DFT (r2SCAN) predicts that ZnGa2TiN4 in P3m1, trigonal has a D_calc of 5.83 g/cm³, an E_compound − E_competing phases of 44 meV atom⁻¹ and an E_coh per atom of 4.69 eV atom⁻¹.
DFT (r2SCAN) gives CsMnAu5Zn2 in P1, triclinic a D_calc of 10.56 g/cm³, an E_coh per atom of 2.91 eV atom⁻¹ and an electronic density of states at the Fermi level N(E_F) of 0.28 per eV per atom.
DFT (PBEsol) predicts that BaAg2Ge2 in I4/mmm, tetragonal has a D_calc of 7.48 g/cm³ and an electronic density of states at the Fermi level N(E_F) of 0.35 per eV per atom.
DFT (PBE) predicts that HfTa2Os4IrB2 in P4/mbm, tetragonal has a D_calc of 18.01 g/cm³, an E_coh per atom of 8.05 eV atom⁻¹ and an electronic density of states at the Fermi level N(E_F) of 0.25 per eV per atom.
DFT (r2SCAN) predicts that Ac2PtPb in Fm-3m has a D_calc of 11.28 g/cm³, an E_coh per atom of 4.68 eV atom⁻¹ and an electronic density of states at the Fermi level N(E_F) of 0.063 per eV per atom.
r2SCAN+rVV10 gives Lu3O3N in Cmcm a D_calc of 10.82 g/cm³, an E_compound − E_competing phases of 105 meV atom⁻¹ and an E_coh per atom of 7.18 eV atom⁻¹.
DFT (r2SCAN) gives U5C2PS2 in R3m, rhombohedral a D_calc of 11.13 g/cm³, an E_coh per atom of 6.24 eV atom⁻¹ and an electronic density of states at the Fermi level N(E_F) of 1.20 per eV per atom.
DFT (PBE) predicts that CrF3·H2O in Cmcm has a D_calc of 2.70 g/cm³, an E_compound − E_competing phases of 41 meV atom⁻¹ and an E_coh per atom of 4.10 eV atom⁻¹.
r2SCAN+rVV10 predicts that CsGaSnTe4 in P2, monoclinic has a D_calc of 4.73 g/cm³, an E_compound − E_competing phases of 85 meV atom⁻¹ and an E_coh per atom of 2.98 eV atom⁻¹.
DFT (r2SCAN) gives SrSi2 in P6/mmm, hexagonal a D_calc of 3.50 g/cm³, an E_compound − E_competing phases of 65 meV atom⁻¹, an E_coh per atom of 4.07 eV atom⁻¹ and an electronic density of states at the Fermi level N(E_F) of 0.58 per eV per atom. When SrSi2 (P4332) is measured, the density is 3.401 g/cm³ (X-ray).
DFT (r2SCAN) gives NiPtAl4 in P4/mmm a D_calc of 6.24 g/cm³, an E_compound − E_competing phases of 53 meV atom⁻¹, an E_coh per atom of 4.82 eV atom⁻¹ and an electronic density of states at the Fermi level N(E_F) of 0.39 per eV per atom.
r2SCAN+rVV10 predicts that TlAuS in Cmcm, orthorhombic has a D_calc of 9.21 g/cm³, an E_compound − E_competing phases of 44 meV atom⁻¹ and an E_coh per atom of 3.35 eV atom⁻¹.